When MoPt3Si4 (space group Pnma, orthorhombic) is calculated with DFT (r2SCAN), the DOS at EF is 0.20 per eV per atom. When CaCu6Sn2 (space group P4/mmm, tetragonal) is calculated with DFT (r2SCAN), the DOS at EF is 0.33 per eV per atom. We ran r²SCAN+rVV10 on Ba3Au4Bi2 (space group C2/m, monoclinic) and found that its DOS at EF is 0.33 per eV per atom. When LaAg4Au (space group F-43m) is calculated with DFT (r2SCAN), the DOS at EF is 0.42 per eV per atom.